Crystal  Space group  Method  Result
HoInO3  P63cm  r2SCAN meta-GGA  modulus of rigidity (G) 66 GPa; E 174 GPa
Fe2(C2O4)(HPO4)2·4H2O  P2_1/c  r2SCAN+U+rVV10  dNN(H–O) 0.97 Å; dNN(C–O) 1.25 Å; dNN(P–O) 1.51 Å; dNN(Fe–O) 1.93 Å
Sr2Ca2Pd15  R-3m  r2SCAN meta-GGA  ε2^inter(3 eV) 9.4; ε2^inter(5 eV) 5.4
YNbO4  C2/m  DFT (PBEsol)  electron effective mass m* 1.21 m0
R-3c FeBO3(10-14) on Fm-3m KI(100)  -  r2SCAN+rVV10 with HSE06 band edges  valence band offset (FeBO3 relative to KI) -2.16 eV; conduction band offset (FeBO3 relative to KI) -3.14 eV
Cs5AgBr4  I4/mmm  PBEsol+D3  electron effective mass m* 0.38 m0
Al2O6SiZn  C2/c  r2SCAN meta-GGA  enthalpy of formation -2.83 eV atom⁻¹
ScNiGe (scandium nickel germanide)  Pnma  r2SCAN meta-GGA  partial DOS of Sc 3d states at EF per eV and Sc atom 0.48; partial DOS of Ni 3d states at EF per eV and Ni atom 0.44; partial DOS of Ge 4s states at EF per eV and Ge atom 0.012; partial DOS of Ge 4p states at EF per eV and Ge atom 0.30